DFT results

KSCN in Pbcm; r²SCAN; rms displacement along one axis at 0 K (K) 0.069 Å; rms displacement along one axis at 0 K (C) 0.072 Å; rms displacement along one axis at 0 K (N) 0.084 Å; rms displacement along one axis at 0 K (S) 0.070 Å
Ba4Mn3ZrO12 in R-3m; r²SCAN+U; rms displacement along one axis at 0 K (Ba) 0.036 Å; rms displacement along one axis at 0 K (Mn) 0.034 Å; rms displacement along one axis at 0 K (Zr) 0.031 Å; rms displacement along one axis at 0 K (O) 0.057 Å
VO2(A) in #130; r²SCAN+U; rms displacement along one axis at 0 K (V) 0.037 Å; rms displacement along one axis at 0 K (O) 0.057 Å
RhSeF in C2/m; r²SCAN+rVV10; rms displacement along one axis at 0 K (Rh) 0.035 Å; rms displacement along one axis at 0 K (Se) 0.038 Å; rms displacement along one axis at 0 K (F) 0.061 Å
monoclinic K2MnF5·H2O in #11; r²SCAN+U; rms displacement along one axis at 0 K (K) 0.066 Å; rms displacement along one axis at 0 K (Mn) 0.045 Å; rms displacement along one axis at 0 K (O) 0.084 Å; rms displacement along one axis at 0 K (H) 0.143 Å; rms displacement along one axis at 0 K (F) 0.075 Å
trigonal WSc2Ba3O9 in #164; r²SCAN; rms displacement along one axis at 0 K (Ba) 0.036 Å; rms displacement along one axis at 0 K (Sc) 0.039 Å; rms displacement along one axis at 0 K (W) 0.025 Å; rms displacement along one axis at 0 K (O) 0.060 Å
rhombohedral ordered Ba0.5Sr0.5F in #166; r²SCAN; rms displacement along one axis at 0 K (Ba) 0.041 Å; rms displacement along one axis at 0 K (Sr) 0.048 Å; rms displacement along one axis at 0 K (F) 0.070 Å
chalcopyrite BeGeN2; r²SCAN; rms displacement along one axis at 0 K (Be) 0.057 Å; rms displacement along one axis at 0 K (Ge) 0.032 Å; rms displacement along one axis at 0 K (N) 0.047 Å
tetragonal CuK5PoO2 in #123; r²SCAN+rVV10; rms displacement along one axis at 0 K (K) 0.065 Å; rms displacement along one axis at 0 K (Cu) 0.049 Å; rms displacement along one axis at 0 K (Po) 0.041 Å; rms displacement along one axis at 0 K (O) 0.068 Å
cubic ordered Cd0.75Zn0.25Se in #215; r²SCAN+rVV10; rms displacement along one axis at 0 K (Cd) 0.047 Å; rms displacement along one axis at 0 K (Zn) 0.051 Å; rms displacement along one axis at 0 K (Se) 0.045 Å
tetragonal Sr2Ba2P2O in #139; r²SCAN+rVV10; rms displacement along one axis at 0 K (Ba) 0.044 Å; rms displacement along one axis at 0 K (Sr) 0.045 Å; rms displacement along one axis at 0 K (P) 0.058 Å; rms displacement along one axis at 0 K (O) 0.066 Å
orthorhombic AuAsSe in #29; r²SCAN+rVV10; rms displacement along one axis at 0 K (Au) 0.036 Å; rms displacement along one axis at 0 K (As) 0.042 Å; rms displacement along one axis at 0 K (Se) 0.043 Å
Ti2Ru3Sb2 in R3m; r²SCAN; rms displacement along one axis at 0 K (Ti) 0.041 Å; rms displacement along one axis at 0 K (Ru) 0.032 Å; rms displacement along one axis at 0 K (Sb) 0.031 Å
tetragonal Cs3TaO8 in #121; r²SCAN; rms displacement along one axis at 0 K (Cs) 0.050 Å; rms displacement along one axis at 0 K (Ta) 0.034 Å; rms displacement along one axis at 0 K (O) 0.069 Å
tetragonal Zr3ScSb2 in #107; r²SCAN; rms displacement along one axis at 0 K (Sc) 0.047 Å; rms displacement along one axis at 0 K (Zr) 0.039 Å; rms displacement along one axis at 0 K (Sb) 0.035 Å
trigonal RhNaRb2Cl6 in #164; r²SCAN+rVV10; rms displacement along one axis at 0 K (Rb) 0.059 Å; rms displacement along one axis at 0 K (Na) 0.071 Å; rms displacement along one axis at 0 K (Rh) 0.040 Å; rms displacement along one axis at 0 K (Cl) 0.062 Å